r²SCAN predicts that MgAg$_{3}$Au$_{2}$ [Cmmm] has a shear modulus of elasticity of 31.1 GPa, an elastic modulus of 85.1 GPa, a negative ratio of transverse to axial strain of 0.37, a mass density of 11.8 g/cc, an inverse volume compressibility of 108 GPa and a universal anisotropy index A^U of 1.1.
r²SCAN predicts that PrRh2Ge2 [I4/mmm] has a shear modulus of elasticity of 72 GPa and an elastic modulus of 182 GPa.